With DFT-r2SCAN, we obtain for HfCr<sub>3</sub>Ge<sub>2</sub> (space group P6<sub>3</sub>/mmc, #194) an interband ε2 (3 eV) of 18 and an interband ε2 (5 eV) of 9.4.